DFT results

Na3Bi2VSe6 in C2/m | r2SCAN+rVV10 | cell volume V (24 atoms) 589.2 Å³
Al₅In₂P₅Sb₂ in No. 160 | PBEsol | unit cell volume (hexagonal axes, Z = 3) 1017 Å³ | volume per atom 24.22 Å³
C₂Hf₂V in No. 166 | MS1 | conventional cell volume (hexagonal axes, Z = 3) 197.1 Å³
CuSn in P2/m | PET-MAD-S 1.6 (machine-learned potential) (remark: doubtful: it relaxed to a cell whose proportions differ from the given one's by over 8%) | unit-cell volume 113.8 Å³ | number of formula units Z 3 | volume per atom 18.96 Å³
Ba2NiRhO6 in P63mc | r2SCAN+U | cell volume V (20 atoms) 269.4 Å³
As₂Co₃O₈ in No. 14 | r2SCAN+U | unit cell volume 585.0 Å³ | number of formula units Z 4
A15 SnV₃ | HSE12 | cell volume V (Z = 2) 117.7 Å³
IrSSi in No. 14 | r2SCANh | unit-cell volume 189.5 Å³ | number of atoms in the cell 12 | volume per atom 15.79 Å³
Al₂Se₃ in No. 33 | PBEsol | conventional cell volume (40 atoms) 859.1 Å³
Fe8Co4SnGe3 in P-43m | PBEsol | unit-cell volume 185.1 Å³ | number of formula units Z 1 | volume per atom 11.57 Å³
LiFeO2 in P2/c | PET-OMat-S (machine-learned potential) | unit-cell volume (Z = 2) 75.06 Å³
S₄TaW in No. 187 | rev-vdW-DF2 | unit cell volume 111.9 Å³ | number of formula units Z 1
Bi₂CoPb₂Pd₅Se₄ in No. 5 | r2SCAN | unit cell volume (Z = 2) 616.8 Å³
Mg2Sn3O8 in C2/m | PBEsol | conventional cell volume (26 atoms) 325.2 Å³
Ge₄Rh₂Ru in No. 12 | r2SCAN | unit-cell volume (14 atoms) 236.3 Å³ | volume per atom 16.88 Å³
Be₄HgTe₅ in No. 119 | PBEsol | unit-cell volume (Z = 2) 485.5 Å³